First-principles data

Crystal & Symmetry & Theory & Result \\
\hline
CeAcUS$_6$ & P$\bar{3}$1c & r2SCAN+rVV10 & saturation magnetization 0.045 T \\
EuGaSnH & P3m1 & r2SCAN meta-GGA & saturation magnetization 0.97 T \\
Ni$_3$IrZn & P2$_1$/c & r2SCAN meta-GGA & saturation magnetization 0.38 T; spin polarisation at the Fermi level -30 % \\
La$_2$Si$_3$ & Cmcm & r2SCAN meta-GGA & saturation magnetization 0.019 T; spin polarisation at the Fermi level -25 % \\
CoAlOsO$_6$ & P$\bar{3}$1c & r2SCAN+U & saturation magnetization 0.26 T; spin polarisation at the Fermi level -100 % \\
YbAgSi & P-62m & r2SCAN meta-GGA & saturation magnetization 0.090 T; spin polarisation at the Fermi level -73 % \\
K2PuCl4F2 & C2/m & r2SCAN+rVV10 & saturation magnetization 0.21 T \\
Zr$_6$RhCu$_5$ & Cmmm & r2SCAN meta-GGA & saturation magnetization 0.15 T; spin polarisation at the Fermi level -13 % \\